Simulation summary

r2SCAN predicts that Ta2Nb10Sn3As [Pmmm] has a DOS within ~0.4 eV of E_F of 0.936 states/eV per atom.

r2SCAN gives an Y(Ti) center (15-fold site) in Ti₅Sn₃ [P6₃/mcm] (1 in every 20 substituted) a DOS within ~0.4 eV of E_F of 0.817 states/eV per atom.

r²SCAN+rVV10 predicts that CoIn₂ [Fddd] (under an applied pressure of 7.5 GPa) has a DOS within ~0.4 eV of E_F of 0.813 states/eV per atom.

rMS-RPBEl gives MnRuNiAl [F4̄3m] a DOS within ~0.4 eV of E_F of 0.596 states/eV per atom, a spin polarisation of the electronic states near the Fermi level of 81.08 % and a maximum local spin moment of 3.318 μB.

MS1 predicts that a neutral Zr vacancy (site 2 of 2) in Zr2TiNb3N6 [P3m1] (48-atom cell) has a DOS within ~0.4 eV of E_F of 0.352 states/eV per atom.

PBEsol predicts that a neutral Zn-on-Ag antisite (site 2 of 3) in La2Ag4ZnGa3 [P-4m2] (30-atom cell) has a DOS within ~0.4 eV of E_F of 0.622 states/eV per atom.

WC gives TaNb [I4₁/amd] a DOS within ~0.4 eV of E_F of 1.401 states/eV per atom.

rev-vdW-DF2 predicts that VPt₄SSe₉ [P3m1] has a DOS within ~0.4 eV of E_F of 0.377 states/eV per atom, a spin polarisation of the electronic states near the Fermi level of 46.10 % and a maximum local spin moment of 1.551 μB.

HSE06 gives Cr₆SnGe [P3̄m1] (superlattice with a 2 + 2 repeat) a DOS within ~0.4 eV of E_F of 0.453 states/eV per atom.

r2SCAN gives a neutral v(Mo) center (6-fold site) in Mo₉NiSi₆ [C2] (32-atom supercell) a DOS within ~0.4 eV of E_F of 0.519 states/eV per atom.

optPBE-vdW gives Ti₃Ta₃C₂N₄ [P3m1] a DOS within ~0.4 eV of E_F of 0.393 states/eV per atom.

HISS predicts that Y₅Pd₂Ag [Fmmm] has a DOS within ~0.4 eV of E_F of 0.808 states/eV per atom.

r²SCAN+SOC predicts that Ta₈Ru₃Cd [P4/mmm] has a DOS within ~0.4 eV of E_F of 0.780 states/eV per atom.

SCAN predicts that cubic perovskite BaFeO₃ has a DOS within ~0.4 eV of E_F of 0.181 states/eV per atom, a spin polarisation of the electronic states near the Fermi level of 20.82 % and a maximum local spin moment of 3.448 μB.

optB86b-vdW predicts that MnGaSn [I4/mmm] (spins antiparallel between neighbouring (001) planes) has a DOS within ~0.4 eV of E_F of 0.753 states/eV per atom and a maximum local spin moment of 1.802 μB.

PBEsol gives Zn substituting for Ti in Ti3Pt [Pm-3n] (1 in 24) a DOS within ~0.4 eV of E_F of 1.142 states/eV per atom.